{"compound": "InIrF6", "space_group": "C2/m", "method": "r2SCAN shifted to the HSE06 gap + spin-orbit coupling", "long-wavelength refractive index": 1.66, "electronic part of the relative permittivity (εel)": 2.77, "index of refraction at 589 nm": 1.69, "long-wavelength birefringence": 0.144, "birefringence value (Δn) at λ = 589 nm": 0.168, "Abbe number (νd)": 32}
{"compound": "O6 Pt3 Zn1", "space_group": "No. 65", "system": "neutral Pt vacancy defect (VPt), Pt-rich growth, Wyckoff site 2b at x = 0.5, y = 0, z = 0", "method": "r²SCAN", "ΔEf [eV]": 1.04}
{"compound": "Ce2 Rb3 Te6 Th1", "space_group": "No. 12", "method": "r2SCAN+rVV10", "atomic volume [A^3/atom]": 39.3}
{"compound": "Al1 B2 Ir5 Mg2", "space_group": "No. 127", "method": "r²SCAN", "atomic volume [A^3/atom]": 12.9}
{"compound": "PtIrTeSe3", "space_group": "P2/m", "method": "r²SCAN", "compression modulus [GPa]": 71}
{"compound": "Ir1 Mo1 O6 Ru1", "space_group": "No. 156", "system": "ε_biax = -3.6% in the (0001) plane", "method": "LDA", "mean density of states in a window of roughly ±0.2 eV centred on EF [states/eV per atom]": 0.433, "spin polarization near EF [%]": 4.64, "maximum atom-resolved spin moment [Bohr magnetons]": 1.216}
{"compound": "Mg2ScTa3N6", "space_group": "C2/m", "method": "r²SCAN", "resistivity × MFP, worst axis [×10⁻¹⁶ Ω m²]": 23.5}
{"compound": "Ba2 Ge4 Pt5", "space_group": "No. 64", "method": "r²SCAN", "5p-projected electron count per Ba site in the occupied bands": 6.0, "band center ε_5p − EF of occupied Ba states [eV]": -13.87, "5d-projected electron count per Pt site in the occupied bands": 9.1, "band center ε_5d − EF of occupied Pt states [eV]": -3.62, "4s-projected electron count per Ge site in the occupied bands": 1.5, "band center ε_4s − EF of occupied Ge states [eV]": -9.20}